DFT results

r²SCAN predicts that GaMnV in P6_3/mmc, #194 has an energy above hull of 18 meV/atom, a cohesive energy of 3.87 eV/atom, a states at Fermi level of 0.57 per eV per atom, an unenhanced Sommerfeld coefficient of 4.02 mJ/(mol K²) and a density of 6.83 g/cm³.

r²SCAN gives GaInAg2Sc4 in R-3m, #166 an energy above hull of 7 meV/atom, a cohesive energy of 3.85 eV/atom, a states at Fermi level of 0.59 per eV per atom, an unenhanced Sommerfeld coefficient of 11.12 mJ/(mol K²) and a density of 5.93 g/cm³.

PBEsol+DMFT predicts that SrFe2Se4 in I4/m (+2.4% biaxial strain in the (001) plane, other dimensions held) has an electronic heat capacity coefficient γ of 34.664 mJ/(mol K²).

r²SCAN+U predicts that huntite-type NdFe3B4O12 has an isochoric heat capacity (50 K) of 38 J/(mol K), an isochoric heat capacity (100 K) of 118 J/(mol K), an isochoric heat capacity (200 K) of 242 J/(mol K), an isochoric heat capacity (298 K) of 316 J/(mol K), an isochoric heat capacity (600 K) of 424 J/(mol K) and an isochoric heat capacity (1000 K) of 468 J/(mol K).